DFT results

BaSnS<sub>3</sub> in C2/m, monoclinic was studied in AM05, where its unit-cell volume (20 atoms) equals 511.2 Å³ and its volume per atom equals 25.56 Å³.

Within LDA, CuGeAl<sub>2</sub>S<sub>5</sub> in P3m1, trigonal is found to have a unit-cell volume of 149.7 Å³ and a number of formula units Z of 1.

Within r2SCAN+SOC, MgZnGe in P6<sub>3</sub>/mmc, hexagonal is found to have a unit-cell volume (Z = 2) of 111.6 Å³.

Hf<sub>6</sub>MoSi in Pm-3, cubic was studied in HSE06, where its unit-cell volume equals 162.0 Å³, its number of formula units Z equals 1 and its volume per atom equals 20.25 Å³.